Calculated properties

## Al3In2BN6 (space group P3m1)
MACE-MPA-0 (machine-learned potential) results
unit cell volume: 138.6 Å³
number of atoms in the cell: 12
volume per atom: 11.55 Å³

## PdCo2Fe3 (space group P2/m)
PET-OMat-S (machine-learned potential) results
unit cell volume (Z = 1): 74.44 Å³

## AuPt5 (space group P4/mmm)
hybrid DFT (HSE06) results
unit cell volume (6 atoms): 93.26 Å³
volume per atom: 15.54 Å³

## HgMg2S3 (space group Cmc2_1)
r²SCAN+rVV10 results
unit cell volume (Z = 4): 563.0 Å³

## GaPtLaO6 (space group P312)
OFR2 results
unit cell volume (Z = 1): 119.0 Å³
volume per atom: 13.22 Å³

## ZnCd2Mg2S3Se2 (space group P1)
PET-OMat-S (machine-learned potential) results
unit cell volume (10 atoms): 250.1 Å³
volume per atom: 25.01 Å³

## NbO5P (space group Cc)
DFT (r2SCAN) results
unit cell volume: 360.4 Å³
number of atoms in the cell: 28
volume per atom: 12.87 Å³

## AlGa3P3As (space group Amm2)
r²SCAN+SOC results
unit cell volume: 334.7 Å³
number of atoms in the cell: 16

## La2Au5Sn3 (space group P-4m2)
DFT (r2SCAN) results
unit cell volume (Z = 1): 238.0 Å³

## Pt4NiAl5 (space group Cmmm)
r²SCAN+rVV10 results
unit cell volume: 276.5 Å³
number of atoms in the cell: 20
volume per atom: 13.82 Å³

## YTe2 (space group C2/m)
DFT (r2SCAN) results
unit cell volume (12 atoms): 405.5 Å³

## TiSi3C4 (space group Pmm2)
r²SCAN-L results
unit cell volume (8 atoms): 88.10 Å³

## NbRb3Se4 (space group I-43m)
DFT-PBE results
unit cell volume: 604.0 Å³
number of atoms in the cell: 16

## PtNbZr2S8 (space group Imm2)
r²SCAN+D3(BJ)-ATM results
unit cell volume: 507.8 Å³
number of atoms in the cell: 24

## Pb2CoMnY2 (space group P-4m2)
MACE-MPA-0 (machine-learned potential) results
unit cell volume (Z = 1): 142.7 Å³
volume per atom: 23.78 Å³

## Ag2MgSr (space group Pmma)
DFT (r2SCAN) results
unit cell volume: 203.8 Å³
number of atoms in the cell: 8

## marcasite-type NiSe2 (space group Pnnm)
DFT-PBEsol results
unit cell volume: 103.5 Å³
number of formula units Z: 2

## Cd(NO3)Cl (space group Pnma)
r²SCAN+rVV10 results
unit cell volume (24 atoms): 377.0 Å³

## ReTaS4 (space group P-6m2)
rev-vdW-DF2 results
unit cell volume (Z = 1): 110.9 Å³
volume per atom: 18.48 Å³

## Re3Ba5O15Cl (space group P6_3cm)
DFT (r2SCAN) results
unit cell volume: 813.1 Å³
number of atoms in the cell: 48

## Nb4V2CN5 (space group P3m1)
DFT (r2SCAN) results
unit cell volume: 120.8 Å³
number of formula units Z: 1

## InRbO2 (space group R-3m)
DFT-PBEsol results
unit cell volume (hexagonal axes, 12 atoms): 184.9 Å³

## Nb2CSn MAX phase
MACE-MPA-0 (machine-learned potential) results
unit cell volume (8 atoms): 128.6 Å³
volume per atom: 16.07 Å³

## Ti2HfS6 (space group P-31m)
MACE-MPA-0+D3(BJ) (machine-learned potential) results
unit cell volume: 178.4 Å³
number of formula units Z: 1
volume per atom: 19.83 Å³